Calculated properties

When Ca3HfZrO7 (#107) (on the lattice of Ca3HfTiO7) is calculated with G0W0+BSE, the binding energy of the lowest direct exciton is 0.560 eV and the refractive index at 589 nm with excitons is 1.968.
When H2CdF4 (C2/m) (at 2.5 GPa) is calculated with HSE06+BSE, the binding energy of the lowest direct exciton is 1.165 eV and the refractive index at 589 nm with excitons is 1.532.
When CH6F6N3P (#166) is calculated with HSE06+BSE, the binding energy of the lowest direct exciton is 2.123 eV, the energy of the lowest bright exciton is 5.078 eV and the refractive index at 589 nm with excitons is 1.524.
We ran HSE06+BSE on Mg2TeO5 (#63) and found that its binding energy of the lowest direct exciton is 1.018 eV, its reflectance at 589 nm is 8.675 % and its refractive index at 589 nm is 1.835.
When α-cristobalite GeO2 (#92) is calculated with HSE06+BSE, the binding energy of the lowest direct exciton is 1.002 eV and the refractive index at 589 nm with excitons is 1.730. In the lab, GeO2 (phase not stated) shows a refractive index of 1.708 (at 589 nm, 4-coordinate polymorph).
We ran HSE06+BSE on C2H9N4O4Sb (Cc) and found that its binding energy of the lowest direct exciton is 1.626 eV, its energy of the lowest bright exciton is 3.587 eV and its refractive index at 589 nm with excitons is 1.858.
We ran G0W0+BSE on C8H26Al2N4 (#2) (at 3 GPa) and found that its binding energy of the lowest direct exciton is 0.895 eV, its energy of the lowest bright exciton is 5.415 eV and its refractive index at 589 nm with excitons is 1.745.
When C8H16N2O8S2 (#2) is calculated with HSE06+BSE, the binding energy of the lowest direct exciton is 2.931 eV.
When Na5BiF8 (#12) is calculated with HSE06+BSE, the binding energy of the lowest direct exciton is 2.413 eV, the energy of the lowest bright exciton is 4.024 eV and the refractive index at 589 nm with excitons is 1.547.
When Sc2O2S (P-3m1) (-3% uniaxial strain along [0001]) is calculated with G0W0+BSE, the binding energy of the lowest direct exciton is 0.294 eV and the refractive index at 589 nm with excitons is 2.374.
When La6MoO12 (#148) is calculated with G0W0+BSE (remark: doubtful), the binding energy of the lowest direct exciton is 1.255 eV, the energy of the lowest bright exciton is 3.698 eV and the refractive index at 589 nm with excitons is 2.097.
We ran HSE06+BSE on β-BaZrF6 and found that its binding energy of the lowest direct exciton is 2.441 eV, its energy of the lowest bright exciton is 6.912 eV and its refractive index at 589 nm with excitons is 1.616.
We ran HSE06+BSE on AlBr2 (#12) (on the lattice of GaBr2) and found that its binding energy of the lowest direct exciton is 1.016 eV, its energy of the lowest bright exciton is 3.606 eV and its refractive index at 589 nm with excitons is 2.007.
When C4H6N2Te2Ge (#59) (at 1 GPa) is calculated with G0W0+BSE, the binding energy of the lowest direct exciton is 1.199 eV, the energy of the lowest bright exciton is 3.726 eV and the refractive index at 589 nm with excitons is 1.899.
We ran HSE06+BSE on CuC2N3 (#63) (+1% biaxial strain in the (001) plane) and found that its binding energy of the lowest direct exciton is 0.840 eV, its energy of the lowest bright exciton is 3.291 eV and its refractive index at 589 nm with excitons is 2.239.
We ran G0W0+BSE on CAl4Cl6O (#160) (at 1 GPa) and found that its binding energy of the lowest direct exciton is 1.372 eV, its energy of the lowest bright exciton is 3.403 eV and its refractive index at 589 nm with excitons is 1.977.
We ran HSE06+BSE on K3LuNb2O8 (#164) (remark: doubtful) and found that its binding energy of the lowest direct exciton is 1.682 eV, its energy of the lowest bright exciton is 4.420 eV and its refractive index at 589 nm with excitons is 1.890.
When C7H5F2NO (#4) is calculated with HSE06+BSE, the binding energy of the lowest direct exciton is 2.491 eV and the energy of the lowest bright exciton is 3.799 eV.
When ZrTe2O6 (P-3m1) is calculated with G0W0+BSE, the binding energy of the lowest direct exciton is 0.729 eV, the energy of the lowest bright exciton is 4.699 eV and the refractive index at 589 nm with excitons is 2.149.
We ran G0W0+BSE on Sr2Ta2O7 (#12) (on the lattice of Sr2Bi2O7) and found that its binding energy of the lowest direct exciton is 1.629 eV, its energy of the lowest bright exciton is 5.021 eV and its refractive index at 589 nm with excitons is 1.786.
When MoO3-II (#11) (-1.5% uniaxial strain along [001]) is calculated with HSE06+BSE, the binding energy of the lowest direct exciton is 1.191 eV, the energy of the lowest bright exciton is 3.400 eV and the refractive index at 589 nm with excitons is 2.452. When unstrained MoO3 (Pnma) is measured, the refractive index is 2.3.
When C3H5NTe2 (#2) (at 2 GPa) is calculated with G0W0+BSE, the binding energy of the lowest direct exciton is 0.739 eV, the energy of the lowest bright exciton is 3.160 eV and the refractive index at 589 nm with excitons is 2.334.
We ran HSE06+BSE on delafossite CuAlO2 (R-3m) (+1.5% biaxial strain in the (10-10) plane) and found that its binding energy of the lowest direct exciton is 0.710 eV, its energy of the lowest bright exciton is 3.577 eV and its refractive index at 589 nm with excitons is 2.458.
When BaTiAs2O8 (#164) is calculated with HSE06+BSE, the binding energy of the lowest direct exciton is 1.137 eV and the refractive index at 589 nm with excitons is 1.990.
We ran HSE06+BSE on BaTa2O6 (#162) (+0.8% biaxial strain in the (0001) plane) and found that its binding energy of the lowest direct exciton is 1.093 eV, its energy of the lowest bright exciton is 4.861 eV and its refractive index at 589 nm with excitons is 2.091.
When Mg2HfO4 (#12) is calculated with HSE06+BSE, the binding energy of the lowest direct exciton is 0.553 eV, the energy of the lowest bright exciton is 5.001 eV and the refractive index at 589 nm with excitons is 1.874.
We ran HSE06+BSE on Fr2NaTlF6 (#225) and found that its binding energy of the lowest direct exciton is 1.817 eV, its energy of the lowest bright exciton is 4.034 eV and its refractive index at 589 nm with excitons is 1.684.
We ran HSE06+BSE on LiC (#71) and found that its binding energy of the lowest direct exciton is 1.164 eV and its refractive index at 589 nm with excitons is 1.996.
When tetragonal BaO2 (#139) (+2.4% shear strain between [001] and [110]) is calculated with HSE06+BSE, the binding energy of the lowest direct exciton is 0.908 eV and the refractive index at 589 nm with excitons is 1.913. Experimentally, unstrained BaO2 (I4/mmm) has a refractive index of 1.85 (at 589 nm, greatest principal value).
When ordered Sc0.25Ga0.25Al0.5N (#156) is calculated with HSE06+BSE, the binding energy of the lowest direct exciton is 0.352 eV, the energy of the lowest bright exciton is 3.956 eV and the refractive index at 589 nm with excitons is 2.416.
When CClN (#107) (at 3 GPa) is calculated with HSE06+BSE, the binding energy of the lowest direct exciton is 2.458 eV, the energy of the lowest bright exciton is 4.971 eV and the refractive index at 589 nm with excitons is 1.788.
We ran HSE06+BSE on PF5 (#194) (at 1.5 GPa) and found that its binding energy of the lowest direct exciton is 3.591 eV, its energy of the lowest bright exciton is 7.497 eV and its refractive index at 589 nm with excitons is 1.411.